DFT results

orthorhombic TaPd2 in Immm, no. 71 by r²SCAN (remark: without LO-TO splitting) -> ω_max(Γ) 206 1/cm